{"formula": "tetragonal Co1 Sc1 Zn1 Zr1", "sg": "P4mm, no. 99", "xc": "DFT-r2SCAN", "density of states within about 0.4 eV of the Fermi level [states/eV per atom]": 0.628, "spin polarisation near the Fermi level [%]": 10.83}
{"formula": "hexagonal Ca5 Rh3", "sg": "P63/mcm, no. 193", "xc": "DFT-r2SCAN", "permittivity at 633 nm (ε1)": -2.7, "permittivity at 633 nm (ε2)": 13}
{"formula": "r-boron monosulfide", "case": "600 K", "xc": "r2SCAN+rVV10", "cubic forces at classical thermal displacements percent of harmonic": 16, "four phonon percent of heat carrying phonons scattering": 6, "tunnelling percent of conductivity": 0.00}
{"formula": "triclinic F8 Mo1 Sn2 Tl1", "sg": "P-1, no. 2", "xc": "r2SCAN+U", "electron effective mass [electron masses]": 0.68}
{"formula": "Pb3Si5", "sg": "I-42m", "xc": "DFT-r2SCAN", "remark": "without LO-TO splitting", "highest zone-center phonon [cm⁻¹]": 440}
{"formula": "ScHf3Mo8", "sg": "R3m", "xc": "DFT-r2SCAN", "unscreened plasma energy of free electrons [eV]": 4.92, "least unscreened plasma energy over polarisations [eV]": 4.73, "lowest plasmon [eV]": 12.76, "plasmonic quality −ε1/ε2 at 633 nm": 0.01, "sunlight absorbed by an opaque piece [%]": 35, "daylight through a 10 nm film [%]": 10}
{"formula": "cubic EuMnFeCmO6", "sg": "F-43m, no. 216", "xc": "DFT-HSE06", "sizes of the largest moments within atomic spheres (Cm) [μB]": 6.74, "sizes of the largest moments within atomic spheres (Eu) [μB]": 6.74, "sizes of the largest moments within atomic spheres (Fe) [μB]": 3.90, "sizes of the largest moments within atomic spheres (Mn) [μB]": 2.67, "sizes of the largest moments within atomic spheres (O) [μB]": 0.10}
{"formula": "orthorhombic Al1 Ca2 Cu1", "sg": "Amm2, no. 38", "xc": "DFT-r2SCAN", "remark": "metallic, and in good metals electrons carry most of the heat", "bulk over shear modulus": 2.68, "longitudinal sound speed [km/s]": 4.51, "transverse sound speed [km/s]": 2.25, "mean sound speed [km/s]": 2.52, "Debye temperature [K]": 252, "minimum lattice thermal conductivity [W/(m K)]": 0.57}
{"formula": "monoclinic Hg3 S1 Se2", "sg": "Cc, no. 9", "case": "mobile electrons", "xc": "HSE06 + SOC", "highest power factor over relaxation time (300 K) [×10¹⁰ W/(m K² s)]": 0.50, "highest power factor over relaxation time (600 K) [×10¹⁰ W/(m K² s)]": 1.8, "highest power factor over relaxation time (900 K) [×10¹⁰ W/(m K² s)]": 3.6}
{"formula": "HfNbCAl", "sg": "P63mc", "xc": "OFR2", "density of states within about 0.2 eV of the Fermi level [states/eV per atom]": 0.304}
{"formula": "orthorhombic Al1 Ba3 P3", "sg": "Cmce, no. 64", "xc": "HSE06 + SOC", "undoped conductivity over relaxation time (a, 900 K) [×10¹⁸ per Ω m s]": 0.00097, "undoped conductivity over relaxation time (b, 900 K) [×10¹⁸ per Ω m s]": 0.0026, "undoped conductivity over relaxation time (c, 900 K) [×10¹⁸ per Ω m s]": 0.0031}
{"formula": "ZnRhIn2", "sg": "P4/mmm", "xc": "DFT-r2SCAN", "resistivity times mean free path, ρλ (in the basal plane) [10⁻¹⁶ Ω m²]": 12.09, "resistivity times mean free path, ρλ (along c) [10⁻¹⁶ Ω m²]": 16.86}
{"formula": "triclinic Ba7 Ca8 O32 Pd1", "sg": "P1, no. 1", "case": "spin polarization neglected", "xc": "PBE0", "volume [Å³ per atom]": 15}
{"formula": "PdCrTiO6", "sg": "P42nm", "xc": "DFT-r2SCAN", "mean phonon frequency [cm-1]": 397, "Debye temperature of the mean phonon frequency [K]": 762, "widest phonon gap [cm-1]": 29, "zero point energy [meV/atom]": 73.9, "isochoric specific heat at 298 K [J/(g K)]": 0.542}
{"formula": "orthorhombic C1 Pt1 V3", "sg": "Imma, no. 74", "xc": "DFT-r2SCAN", "field gradient Vzz (C) [×10²¹ V/m²]": 0.06}
{"formula": "tetragonal Bi3 Cd4 Cs1", "sg": "P4/mmm, no. 123", "xc": "DFT (LDA)", "density of states within about 0.2 eV of the Fermi level [states/eV per atom]": 0.192}
{"formula": "cubic Fe15 Pd1", "sg": "Pm-3m, no. 221", "xc": "r2SCAN + SOC", "orbital moments (spins along a, Pd) [μB]": 0.043}
{"formula": "monoclinic Ba1 Co1 O5 Te1", "sg": "C2/c, no. 15", "xc": "DFT-HSE06", "calculated least direct gap [eV]": 2.82, "calculated band gap with spin-orbit coupling [eV]": 2.79}
{"formula": "tetragonal Ge2 La1 Ni1 Rh1", "sg": "I-4m2, no. 119", "xc": "DFT-r2SCAN", "permittivity at 633 nm (ε1)": 3.8, "permittivity at 633 nm (ε2)": 14}
{"formula": "film of TaSe3(10-1) on Ru(0001)", "xc": "r2SCAN+rVV10", "work of separation [J/m²]": 1.44, "shortest distance across [Å]": 2.37, "contact potential [eV]": 0.122}
{"formula": "triclinic Co(C2H8N2)(C2O4)", "sg": "P-1, no. 2", "xc": "r2SCAN+rVV10", "electron density of states mass [m_e]": 31, "effective density of conduction states at 300 K [per cm³]": 4.2e+21, "distance to the next conduction band of its spin [eV]": 0.08, "hole mass [m_e]": 38, "hole mass within layers [m_e]": 26, "hole density of states mass [m_e]": 24}
{"formula": "tetragonal Ga9 Hf1 Zr2", "sg": "P4/mmm, no. 123", "xc": "DFT-r2SCAN", "plasma frequency [eV]": 7.26, "rms Fermi velocity [×10⁵ m/s]": 9.78, "resistivity times mean free path [×10⁻¹⁶ Ω m²]": 9.74, "lowest plasma frequency [eV]": 7.25, "highest plasma frequency [eV]": 7.30, "resistivity times mean free path along best axis [×10⁻¹⁶ Ω m²]": 9.70}
{"formula": "monoclinic CH3OSCl", "sg": "P21/c, no. 14", "xc": "r2SCAN+rVV10", "electrons per atom (filled shells, S 3p)": 2.5, "band centre from the valence band top (filled shells, S 3p) [eV]": -5.06, "electrons per atom (filled shells, Cl 3p)": 5.3, "band centre from the valence band top (filled shells, Cl 3p) [eV]": -2.43}
{"formula": "monoclinic F7 In1 Pd2", "sg": "C2/c, no. 15", "xc": "DFT-r2SCAN", "calculated least direct gap [eV]": 1.33}